Calculated properties

We ran r2SCAN+U shifted to the HSE06 gap on La3MoO7 in Cmcm and found that its calculated onset above band gap is 0.43 eV, its onset of direct absorption at 10 per μm is 3.47 eV, its direct absorption at 589 nm is 0.73 per μm and its efficiency of an ideal solar cell 0.5 μm thick by direct absorption is 9.4 %.
We ran r2SCAN+rVV10 shifted to the HSE06 gap on silver gallium ditelluride in I-42d and found that its calculated onset above band gap is 0.16 eV, its onset of direct absorption at 10 per μm is 2.21 eV, its direct absorption at 589 nm is 7.6 per μm and its efficiency of an ideal solar cell 0.5 μm thick by direct absorption is 29.1 %.
When PbS4ThTl2 in P2/m is calculated with r2SCAN+rVV10 shifted to the HSE06 gap, the calculated onset above band gap is 0.45 eV, the onset of direct absorption at 10 per μm is 3.13 eV, the direct absorption at 589 nm is 0.00 per μm and the efficiency of an ideal solar cell 0.5 μm thick by direct absorption is 13.2 %.
When Mo4Ni4O19 in P1 is calculated with r2SCAN+U shifted to the HSE06 gap, the calculated onset above band gap is 0.01 eV, the onset of direct absorption at 10 per μm is 4.99 eV, the direct absorption at 589 nm is 0.00 per μm and the efficiency of an ideal solar cell 0.5 μm thick by direct absorption is 12.6 %.